Simulation summary

We ran r2SCAN on Ti2Ni2Cu3 in C2/m and found that its electrons per atom (filled shells, Ti 3d) is 3.0, its band centre from the Fermi level (filled shells, Ti 3d) is -2.42 eV, its electrons per atom (filled shells, Ni 3d) is 8.8, its band centre from the Fermi level (filled shells, Ni 3d) is -2.24 eV, its electrons per atom (filled shells, Cu 3d) is 9.7 and its band centre from the Fermi level (filled shells, Cu 3d) is -3.58 eV.